Simulation summary

Within r²SCAN+rVV10, GeSSe3SnSr [Cc] is found to have a ΔHf of -1.00 eV/atom. Within r2SCAN meta-GGA, AgCl5Cs2Ge [C2/m] is found to have a ρ of 3.61 g/cm³, a formation energy with respect to competing phases of 22 meV atom⁻¹ and an E_coh per atom of 3.11 eV/atom. TiTaC [P3m1] (on the lattice of TiWC) was studied in revPBE, where its calculated VBM–CBM gap equals 0.00 eV. CsO3Ru [Pbcm] was studied in r2SCAN meta-GGA, where its ρ equals 4.61 g/cm³ and its E_coh per atom equals 4.24 eV/atom.